{"formula": "Ca2Cd2Te3Se", "sg": "C2", "xc": "HSE06", "theoretical lowest direct bandgap [eV]": 2.68, "bandgap calculated with spin–orbit coupling (SOC) [eV]": 2.49}
{"formula": "Ruddlesden–Popper Ba3Sn2O7", "xc": "r2SCANh", "theoretical lowest direct bandgap [eV]": 3.88, "bandgap calculated with spin–orbit coupling (SOC) [eV]": 3.55, "mass per unit volume [g cm⁻³]": 6.87, "decomposition energy ΔE_d (compound minus competing phases) [meV atom⁻¹]": -1}
{"formula": "(O2)Mn2F9", "sg": "C2/c", "xc": "HSE06", "theoretical lowest direct bandgap [eV]": 2.55}
{"formula": "PdGeSe3", "sg": "C2/m", "xc": "HSE06", "theoretical lowest direct bandgap [eV]": 1.75, "bandgap calculated with spin–orbit coupling (SOC) [eV]": 1.63}